- TiVF6 [I4/mmm, tetragonal]: r2SCAN meta-GGA cell volume (Z = 2) 237.2 Å³, volume per atom 14.82 Å³
- Ca2Pd2Zn [Immm, orthorhombic]: MACE-MPA-0 (machine-learned potential) unit cell volume 218.5 Å³, number of atoms in the cell 10, volume per atom 21.85 Å³
- Si3GeTe4I4 [P1, triclinic]: PET-OMat-S+D3(BJ) (machine-learned potential) volume of the conventional unit cell (12 atoms) 417.4 Å³
- Ba3Mn2S6 [I4/mmm]: PET-OMat-S (machine-learned potential) volume of the conventional unit cell 566.2 Å³, number of formula units Z 2